We ran r²SCAN+rVV10 on CsFe2Te3 (cesium iron telluride) (Cmcm) and found that its unit cell volume is 785.3 Å³, its number of atoms in the cell is 24 and its volume per atom is 32.72 Å³.

We ran HSE06 on the V-Ir-Pb compound VIrPb (F-43m) and found that its unit cell volume (12 atoms) is 230.3 Å³.

When cryolite-type sodium yttrium chloride (P2_1/c) is calculated with PBE, the unit cell volume (Z = 2) is 526.0 Å³.

When Ac5Pt2O12 (C2/m) is calculated with r²SCAN, the unit cell volume (38 atoms) is 638.8 Å³ and the volume per atom is 16.81 Å³.

We ran r²SCAN on LiBaMgGaS4 (I-4) and found that its unit cell volume (Z = 2) is 368.5 Å³ and its volume per atom is 23.03 Å³.

We ran PBE on LaYN2 (R-3m) and found that its unit cell volume (hexagonal axes, 12 atoms) is 199.8 Å³ and its volume per atom is 16.65 Å³.

When MgCd2Zn3Se6 (magnesium cadmium zinc selenide) (P3m1) is calculated with HSE06, the unit cell volume (Z = 1) is 306.8 Å³.

When MoSe4 (molybdenum selenide) (P2_1) is calculated with r²SCAN+rVV10, the unit cell volume (Z = 16) is 1988 Å³.

We ran optB88-vdW on TaGeSi (C2/c) and found that its unit cell volume is 191.6 Å³ and its number of atoms in the cell is 12.

When Na2Ta2P3Cl3 (Amm2) is calculated with PET-OMat-S (machine-learned potential), the unit cell volume (20 atoms) is 414.6 Å³.

We ran MACE-MPA-0 (machine-learned potential) on the Hf-Ag-Sn compound HfAg5Sn2 (Pmm2) and found that its unit cell volume (Z = 1) is 157.4 Å³.

When Sn7Ge3 (Imm2) is calculated with r²SCAN, the unit cell volume is 627.2 Å³ and the number of atoms in the cell is 20.

When TiPdSi (titanium palladium silicide) (Pnma) is calculated with r²SCAN, the unit cell volume is 176.4 Å³ and the number of atoms in the cell is 12.

We ran r²SCAN on PbAl2S3 (lead aluminum sulfide) (P-3m1) and found that its unit cell volume is 802.1 Å³ and its number of formula units Z is 6.

We ran r²SCAN+D3(BJ) on ReMo3SSe7 (Pm) and found that its unit cell volume (Z = 1) is 241.0 Å³ and its volume per atom is 20.08 Å³.

When Ca2SnTiO6 (calcium tin titanium oxide) (P4/mmm) is calculated with PBEsol, the unit cell volume (10 atoms) is 122.0 Å³.